Simulation summary

Task: estimate the r²SCAN result for SrPtO3 in No. 62.
Answer: unit cell volume (20 atoms) 250.4 Å³

Task: estimate the r²SCAN result for MnCoIrGe in No. 216.
Answer: unit cell volume (Z = 4) 207.8 Å³

Q: What does PBEsol give for CdO in No. 225?
A: The cell volume is 103.0 Å³ and the number of formula units Z is 4.

Task: estimate the PBE result for NdNiB2 in Pnma.
Answer: volume of the unit cell 203.0 Å³ and number of formula units Z 4

Q: What does LDA give for Rb2Ag2TiSe4 in C222?
A: The unit cell volume (18 atoms) is 472.4 Å³.

Task: estimate the r2SCAN+rVV10 result for ZrAs2Se5 in P-1.
Answer: volume of the conventional unit cell 849.3 Å³ and number of formula units Z 4

Q: What does r²SCAN give for Ta4Rh in No. 87?
A: The unit cell volume (Z = 2) is 170.7 Å³.

Q: What does optB88-vdW give for GaAl2Sb3 in No. 44?
A: The unit cell volume (Z = 2) is 363.4 Å³.